- Al2Ca2O5 (space group Ima2): r2SCAN0 unit-cell volume (36 atoms) 400.0 Å³
- BiClCu3O8Se2 francisite: HSE06+D3 unit-cell volume 432.9 Å³, number of formula units Z 2
- Br4Cs2I2W (space group I4/mmm): r²SCAN unit-cell volume 679.9 Å³, number of atoms in the cell 18
- In3B2NAs4 (space group R3m): HSE unit-cell volume (hexagonal axes, Z = 3) 582.5 Å³
- AsOsP (space group Pmn21): r²SCAN unit-cell volume (Z = 2) 95.40 Å³
- BaPdAg2 (space group R-3m): HSE unit-cell volume (hexagonal axes, 12 atoms) 321.0 Å³, volume per atom 26.75 Å³
- AlCr7O12 (space group R-3): r2SCAN+U unit-cell volume (hexagonal axes, Z = 6) 1147 Å³
- La2PdSn (space group P4/mmm): GAM unit-cell volume 112.7 Å³, number of formula units Z 1
- InPd3 (space group Pmmn): HSE unit-cell volume (Z = 2) 128.3 Å³
- Hg2S2SnTe (space group I4/mmm): r²SCAN unit-cell volume (Z = 2) 301.4 Å³, volume per atom 25.11 Å³
- Nb4O5 (space group P42/nmc): GGA-PBEsol unit-cell volume (18 atoms) 209.7 Å³, volume per atom 11.65 Å³
- FeRh9Zn2 (space group P4/mmm): r²SCAN unit-cell volume 163.1 Å³, number of atoms in the cell 12